CaSn3S4 (Pm) | r²SCAN+rVV10 | polar double-well depth (upper bound): 22.9 meV per atom | nonpolar reference energy per atom above the polar state: 22.9 meV per atom